DFT results

crystal	symmetry	theory	heat of formation [eV/atom]
Ag₈Pb	I4/mmm, #139	DFT-PBEsol	0.04
RbAgAlF6	C2	r2SCAN+SOC	-2.79
Pb₂CdSe₂Te	P3̄m1, #164	DFT-r2SCAN	-0.58
Mg₆GeSe₂S₆	Fm3̄m, #225	DFT-HSE06	-1.25
TmCrGe	Pnma, #62	DFT-r2SCAN	-0.65
MgRuCl₆	P3̄1m, #162	r2SCAN+rVV10	-1.28
Hf₃C₂N	I4/mmm, #139	optB86b-vdW	-1.43
Ag₃CuS₂	I4₁/amd, #141	B3LYP	-0.19